When rhombohedral Sr3Rh2O6 (R-3c) is calculated with DFT (r2SCAN), the S_vib(50 K) is 15 J/(mol K), the S_vib(100 K) is 65 J/(mol K), the S_vib(200 K) is 166 J/(mol K), the S_vib(298 K) is 250 J/(mol K), the S_vib(600 K) is 422 J/(mol K) and the S_vib(1000 K) is 558 J/(mol K).